Simulation summary

WGe2Ru in Fm-3m, no. 225 was studied in GGA-PBEsol, where its lowest zone-centre optic mode frequency (negative when imaginary) equals 77.59 1/cm, its αV/3 (300 K) equals 13.65 10⁻⁶/K, its average Grüneisen parameter at room temperature equals 3.221, its heat capacity Cp at room temperature equals 102.72 J/(mol K) and its entropy at 298.15 K equals 157.00 J/(mol K).